{"compound": "GaH3", "space_group": "Immm", "method": "N12", "remark": "doubtful: it includes the strain energy of another functional's geometry", "energy of formation [eV per atom]": 0.41}
{"compound": "In₂Ga₃", "space_group": "No. 166", "method": "r2SCAN meta-GGA", "energy of formation [eV per atom]": 0.08}
{"compound": "CuSn₂", "space_group": "No. 225", "method": "r²SCAN+rVV10", "energy of formation [eV per atom]": 0.07}
{"compound": "Ca₃Ni₆IrB₂", "space_group": "No. 166", "method": "r2SCAN meta-GGA", "energy of formation [eV per atom]": -0.38}
{"compound": "KNaRbIrH₆", "space_group": "No. 216", "method": "DFT (PBEsol)", "energy of formation [eV per atom]": -0.34}
{"compound": "ScHf2Cu4Si4", "space_group": "Immm", "method": "r2SCAN meta-GGA", "energy of formation [eV per atom]": -0.57}
{"compound": "IrPt2", "space_group": "P-3m1", "method": "vdW-DF-cx", "remark": "doubtful: it includes the strain energy of another functional's geometry", "energy of formation [eV per atom]": 0.06}
{"compound": "Zr₆GeSi", "space_group": "No. 187", "method": "optB88-vdW", "remark": "doubtful: it includes the strain energy of another functional's geometry", "energy of formation [eV per atom]": -0.35}
{"compound": "Hf₇TiO₁₆", "space_group": "No. 2", "method": "r2SCAN meta-GGA", "energy of formation [eV per atom]": -3.73}
{"compound": "SrCuSe₂", "space_group": "No. 63", "method": "r2SCAN meta-GGA", "energy of formation [eV per atom]": -1.21}
{"compound": "MoNi4", "space_group": "I4/m", "method": "SevenNet-0 (machine-learned potential)", "energy of formation [eV per atom]": -0.14}
{"compound": "SrCo₃O₄", "space_group": "No. 123", "method": "r2SCAN meta-GGA", "energy of formation [eV per atom]": -1.51}
{"compound": "Cu2CoI4", "space_group": "I-42m", "method": "DFT (PBEsol)", "energy of formation [eV per atom]": -0.25}
{"compound": "Pb2ZnNpO8", "space_group": "Cmmm", "method": "r2SCAN meta-GGA", "energy of formation [eV per atom]": -1.71}
{"compound": "SrTeSe₂", "space_group": "No. 99", "method": "r2SCAN meta-GGA", "energy of formation [eV per atom]": -1.10}
{"compound": "CsMnFeCl₆", "space_group": "No. 163", "method": "SOGGA", "remark": "not the ground state; doubtful: it includes the strain energy of another functional's geometry", "energy of formation [eV per atom]": -1.12}